C16H9N3O2 (space group Cc, monoclinic); r2SCAN+rVV10; electrons per atom (filled shells, C 2p) 2.7; band centre from the valence band top (filled shells, C 2p) -4.41 eV; electrons per atom (filled shells, H 1s) 0.7; band centre from the valence band top (filled shells, H 1s) -5.17 eV; electrons per atom (filled shells, O 2p) 4.6; band centre from the valence band top (filled shells, O 2p) -2.85 eV